Computed values

Heusler ScNi<sub>2</sub>Al / r2SCAN meta-GGA / cell volume: 216.8 Å³ / number of formula units Z: 4
manganese distannide (space group #140) / r2SCAN meta-GGA / conventional cell volume: 253.9 Å³ / number of formula units Z: 4